Calculated properties

Compound, Space group, Method, M_tot per f.u. [Bohr magnetons]
1:2 ordered perovskite Ba3MgTa2O9, -, hybrid DFT (HSE06), 0.00
BaCrRuH7, P42/mmc, DFT (r2SCAN), 3.0
Ta4Ir5Ga, C2/m, DFT (LDA), 0.00
Bi2NiPdO6, P21/c, r2SCAN+U, 0.00